Calculated properties

| Crystal | Space group | Method | Remark | Magnetic moment [μB per formula unit] |
|---|---|---|---|---|
| Cs2MgHgCdTe4 | I222 | r²SCAN+rVV10 | - | 0.00 |
| Fe2BaS3 | Amm2 | r²SCAN+rVV10 | - | 0.00 |
| UGaI4 | C2/m | r²SCAN+rVV10 | - | 3.0 |
| NbNSe | R-3m | r²SCAN+rVV10 | - | 0.00 |
| AuPt7Cu6Ca2O24 | P-1 | r²SCAN+U | the magnetic order is undecided | 5.00 |
| Ni4Fe3W | I4/mmm | MS-PBEl | another spin order may be lower | 8.45 |
| In2GaFe5 | P4/mmm | PBEsol | another spin order may be lower | 10.65 |
| CeNiSnH | Pnma | r2SCAN | - | 0.00 |